Simulation summary

DFT-r2SCAN run on Mn3VN4 (Pm-3m, no. 221) finished: unit cell volume (8 atoms) = 72.88 Å³
BEEF-vdW run on orthorhombic barium iodide (Pnma, no. 62) finished: unit cell volume = 540.5 Å³, number of atoms in the cell = 12, volume per atom = 45.04 Å³
DFT-PBEsol run on SrZrAg2 (P4/mmm) finished: unit cell volume (Z = 1) = 93.24 Å³
DFT (LDA) run on LiCo2Ge (I4/mmm, no. 139) finished: unit cell volume (8 atoms) = 82.51 Å³
DFT-HSE06 run on La2Pt4Zn3Ag (C222) finished: unit cell volume = 399.6 Å³, number of formula units Z = 2
DFT-r2SCAN run on β-thallium tellurite finished: unit cell volume (Z = 4) = 513.4 Å³, volume per atom = 21.39 Å³
DFT-PBEsol run on Y4RuCu2Zn (R-3m, no. 166) finished: unit cell volume (hexagonal axes) = 485.7 Å³, number of atoms in the cell = 24
PET-OMat-S (machine-learned potential) run on AuSn2Sb (C2/m, no. 12) finished: unit cell volume = 212.1 Å³, number of atoms in the cell = 8
DFT-PBEsol run on Na3BrI2 (Cm, no. 8) finished: unit cell volume = 485.3 Å³, number of formula units Z = 2
HSE06+D3 run on Hf2Te3SCl4 (Cm, no. 8) finished: unit cell volume = 551.7 Å³, number of formula units Z = 2
DFT-r2SCAN run on YOsGe3 (I4mm) finished: unit cell volume = 191.8 Å³, number of atoms in the cell = 10
DFT-r2SCAN run on YMg6Ag6 (Immm) finished: unit cell volume = 516.6 Å³, number of atoms in the cell = 26
MS1 run on PbGeAs2 (I-42d, no. 122) finished: unit cell volume (Z = 4) = 420.2 Å³, volume per atom = 26.26 Å³
DFT-r2SCAN run on GaMo3Se3 (P-3) finished: unit cell volume = 302.3 Å³, number of atoms in the cell = 14, volume per atom = 21.59 Å³
DFT-PBEsol run on SnBi3O7 (C2221) finished: unit cell volume (Z = 4) = 639.5 Å³
GFN1-xTB (tight binding) run on silver (R-3m, no. 166) finished: unit cell volume (hexagonal axes, 9 atoms) = 170.2 Å³
PET-OMat-S (machine-learned potential) run on Fe10Co12AlIn (C2/m, no. 12) finished: unit cell volume (48 atoms) = 568.5 Å³
DFT-r2SCAN run on CaAg3Ge2 (Imma, no. 74) finished: unit cell volume (24 atoms) = 490.3 Å³
DFT-r2SCAN run on TcP2O7 (Pa-3, no. 205) finished: unit cell volume (40 atoms) = 549.2 Å³
rVV10 run on ZrSnS2Se2 (C2/m, no. 12) finished: unit cell volume (Z = 2) = 296.4 Å³, volume per atom = 24.70 Å³
PBE+D3(BJ) run on 1T-tin diselenide (P-3m1, no. 164) finished: unit cell volume = 76.79 Å³, number of atoms in the cell = 3
r²SCAN+D4 run on Sc(SCN)Cl2 (P-1, no. 2) finished: unit cell volume (Z = 2) = 278.0 Å³
DFT-r2SCAN run on AgSn2 (Fm-3m) finished: unit cell volume = 305.7 Å³, number of atoms in the cell = 12
DFT-PBE run on GaAlP2 (P3m1) finished: unit cell volume = 83.57 Å³, number of formula units Z = 1